BaHfSb2O8 (C2/m) was studied in DFT (PBEsol), where its unit cell volume equals 406.6 Å³, its number of atoms in the cell equals 24 and its volume per atom equals 16.94 Å³. BaScO3 (Pm-3m) was studied in mBEEF, where its volume of the unit cell (Z = 1) equals 74.57 Å³ and its volume per atom equals 14.91 Å³. U4Te3O4 (I4/mmm, no. 139) was studied in DFT (PBEsol), where its conventional cell volume (22 atoms) equals 415.5 Å³. K2HgTe (Fm-3m, no. 225) was studied in rMS-RPBEl, where its unit cell volume equals 639.0 Å³, its number of formula units Z equals 4 and its volume per atom equals 39.94 Å³. Within r²SCAN+rVV10, RbVCl6 (C2/m, no. 12) is found to have a volume of the conventional unit cell of 443.4 Å³ and a number of atoms in the cell of 16. Within HSE12s, Au2SnSb (R-3m) is found to have a volume of the unit cell (hexagonal axes, 12 atoms) of 277.3 Å³ and a volume per atom of 23.11 Å³. Sc4In3Ge (Pmm2, no. 25) was studied in DFT (PBEsol), where its unit cell volume equals 177.0 Å³, its number of atoms in the cell equals 8 and its volume per atom equals 22.13 Å³. NbNiGe (Pnma, no. 62) was studied in DFT (PBEsol), where its unit cell volume (12 atoms) equals 167.0 Å³ and its volume per atom equals 13.92 Å³.